When La4Co3MnO12 in P-1 is calculated with r2SCAN+U, the K/G is 2.19, the P-wave velocity V_P is 6.14 km s⁻¹, the transverse speed of sound is 3.27 km s⁻¹, the Debye-averaged speed of sound is 3.65 km s⁻¹, the Debye temperature (Θ_D) is 479 K and the κ_L,min is 1.4 W/(m K).
We ran r2SCAN on TaCoNiRh in Pmmm and found that its optical reflectivity R at 450 nm is 62 %, its optical reflectivity R at 550 nm is 63 %, its optical reflectivity R at 633 nm is 64 % and its optical reflectivity R at 650 nm is 63 %.
When CaLa2S4 in I-42d (at T = 600 K) is calculated with r2SCAN, the κ_L ∥ a (within one 100 nm grain) is 0.88 W/(m K), the b-axis lattice thermal conductivity of a single 100 nm grain is 0.88 W/(m K) and the c-axis κ_ph within one 100 nm crystallite is 0.80 W/(m K).
When K3ErSi3O8(OH)2 in Pnma is calculated with r2SCAN, the formation energy from the elements is -2.70 eV atom⁻¹.
We ran HSE06 on neutral interstitial copper in Cr3AgO8 in P-1 (36-atom host supercell) (remark: doubtful) and found that its computed max. energy gap near E_F is 1.284 eV.
When Ba3CeTh2P6 in C2/m is calculated with r2SCAN+rVV10, the m_e* is 0.99 m0.
We ran r2SCAN on Na3CeHo2S6 in C2/m and found that its conduction-band density-of-states effective mass is 1.7 m0, its effective density of states in the conduction band at 300 K is 5.4e+19 cm⁻³, its energy offset of the next same-spin conduction band is 0.09 eV, its hole DOS mass m_dh is 23 m0, its hole effective density of states (Nv) at 300 K is 2.9e+21 cm⁻³ and its ΔE to next VB (same spin) is 1.99 eV.
We ran r2SCAN+U on a neutral missing manganese atom in SrMnIrO6 in P312 (manganese chemical potential at its upper limit) and found that its variation of the total magnetic moment is 1 μ_B.
When a cobalt dopant on a tantalum site in double perovskite Ba2InTaO6 is calculated with r2SCAN with HSE06 band edges, the (+/3+) level relative to the valence band maximum is 0.66 eV, the (+/3+) level's depth below the conduction band minimum is 5.22 eV, the (0/+) level relative to the valence band maximum is 0.97 eV, the donor ionization energy (0/+) is 4.91 eV, the acceptor ionization energy (−/0) is 1.60 eV and the (−/0) level's depth below the conduction band minimum is 4.28 eV.
We ran r2SCAN on Sr4Pd2Ga3 in C2/m and found that its L* (CIELAB colour) is 82, its a* coordinate in CIELAB color space is -2, its b* value is 14 and its metric chroma C*_ab is 14.
We ran PET-OMat-S (machine-learned potential) on ordered Ga0.2In0.8As in Imm2 and found that its formation energy from the elements is -0.25 eV atom⁻¹.
We ran LDA on wurtzite InAs in P6_3mc (remark: doubtful: it includes the strain energy of another functional's geometry) and found that its formation energy from the elements is -0.19 eV atom⁻¹. Experiment gives InAs (F-43m) a formation enthalpy of -0.304 eV/atom (298 K).
When a missing indium atom in ScInSe2 in R3m (Δμ at the growth limit of lowest defect ΔH_f) is calculated with r2SCAN+rVV10 with HSE06 band edges, the defect formation energy E^f for a mid-gap Fermi level is -0.20 eV.
When Ca2RhBi2 in C2/m is calculated with r2SCAN+rVV10 (remark: metallic, and in good metals electrons carry most of the heat), the K/G is 2.29, the P-wave velocity V_P is 3.30 km s⁻¹, the transverse speed of sound is 1.73 km s⁻¹, the Debye-averaged speed of sound is 1.94 km s⁻¹, the Debye temperature (Θ_D) is 193 K and the κ_L,min is 0.42 W/(m K).
We ran r2SCAN+rVV10, from the optical spectrum on NdScTe6 in Pm and found that its plasma frequency ω_p of the free electrons is 2.67 eV.
When a fluorine dopant on a selenium site in Cd3BeSe4 in P-43m (Δμ at the growth limit of lowest defect ΔH_f) is calculated with r2SCAN+rVV10 with HSE06 band edges, the defect formation energy E^f for a mid-gap Fermi level is 1.58 eV.
We ran r2SCAN+rVV10 on a (10-14)-oriented SrCdS2 surface in R-3m and found that its γ_surf is 0.52 J m-2.
We ran revPBE0 on Sb2ScAlO6 in R3m (+0.75% [1-100]/[0001] shear strain) and found that its computed lowest direct bandgap is 5.234 eV.
When LaMgSb2 in P4/nmm is calculated with r2SCAN+rVV10, the optical reflectivity R at 450 nm is 46 %, the optical reflectivity R at 550 nm is 35 %, the optical reflectivity R at 633 nm is 34 % and the optical reflectivity R at 650 nm is 36 %.
We ran r2SCAN on Y4Ti3SnO14 in R-3m and found that its conduction-band density-of-states effective mass is 4.4 m0, its effective density of states in the conduction band at 300 K is 2.3e+20 cm⁻³, its energy separation to the next conduction band is 0.00 eV, its effective mass (holes) is 1.8 m0, its hole DOS mass m_dh is 7.5 m0 and its hole effective density of states (Nv) at 300 K is 5.2e+20 cm⁻³.
We ran MACE-MPA-0 (machine-learned potential) on Ag3Au5 in Amm2 and found that its lowest zone-center optical phonon frequency (negative if imaginary) is 46.07 1/cm.
When Ti45Se16 in C2/m is calculated with r2SCAN, the C46 is 4.6 GPa.
We ran HSE06 on a bismuth dopant on a sulfur site in tungstenite (WS2) in P6_3/mmc and found that its no-phonon line energy for electron trapping by the defect in charge state 0 is 1.34 eV, its relaxation energy E_rel (electron capture, initial charge 0) is 0.09 eV, its average phonon energy for electron capture in charge state 0 is 22 meV, its lower bound on the HR factor for electron capture at charge 0 is 4.3, its classical barrier for nonradiative electron capture in the 0 charge state is 4.11 eV and its E_em (radiative e⁻ capture, initial charge 0) is 1.25 eV.
We ran r2SCAN + spin-orbit coupling on holes in beta-ZrSi in Cmcm (remark: The undoped crystal's own electrons and holes change the coefficient by 10 μV/K or more up to 10²¹ per cm³ at 300 K, up to 10²¹ at 600 K and up to 10²¹ at 900 K, and the second set's often at heavier doping and lower temperature too. Those values, of which some even have their sign reversed, hang on the overlap, and on giving electrons and holes the same relaxation time. HSE06 gives these bands no gap) and found that its S at carrier concentration 1e+18 cm⁻³ and T = 900 K is -32 μV K⁻¹, its S at carrier concentration 1e+19 cm⁻³ and T = 900 K is -32 μV K⁻¹, its S at carrier concentration 1e+20 cm⁻³ and T = 900 K is -32 μV K⁻¹ and its S at carrier concentration 1e+21 cm⁻³ and T = 900 K is -30 μV K⁻¹.